## CsHoZnTe3 (Cmcm)
revTPSS results
energy of formation: -1.1 eV/atom

## LaPd2As2 (I4/mmm)
optB88-vdW results
energy of formation: -0.9 eV/atom

## Ce2ScI6 (C2/m)
r2SCAN+rVV10 results
energy of formation: -1.4 eV/atom

## La3Nb2N6 (I4/mmm)
DFT-r2SCAN results
energy of formation: -1.6 eV/atom

## La2MoO6 (I41/acd)
DFT-r2SCAN results
energy of formation: -3.2 eV/atom

## Ti4Co3IrBi4 (P-43m)
DFT (LDA) results
remark: doubtful: it includes the strain energy of another functional's geometry
energy of formation: -0.3 eV/atom

## Y2PtZn2 (C2/m)
DFT-r2SCAN results
energy of formation: -0.7 eV/atom

## LuInSn2 (P4/nmm)
DFT-r2SCAN results
energy of formation: -0.3 eV/atom

## LiLaTi2O6 (R3)
vdW-DF-C09 results
remark: doubtful: it includes the strain energy of another functional's geometry
energy of formation: -3.4 eV/atom

## HgSn3SbAs (P21/m)
r2SCAN+rVV10 results
energy of formation: 0.0 eV/atom

## BaSr2Cu2 (P4/mbm)
DFT-r2SCAN results
energy of formation: 0.0 eV/atom

## VS2 (R3m)
r2SCAN+rVV10 results
energy of formation: -1.1 eV/atom

## Ru3CoAl4 (Cmmm)
WC results
remark: doubtful: it includes the strain energy of another functional's geometry
energy of formation: -0.6 eV/atom

## Ti8Co15Si8 (F-43m)
DFT-r2SCAN results
energy of formation: -0.7 eV/atom

## TaMn2B4 (Immm)
DFT-r2SCAN results
energy of formation: -0.6 eV/atom

## Y4Mg3Ir (P4/mmm)
DFT-r2SCAN results
energy of formation: -0.3 eV/atom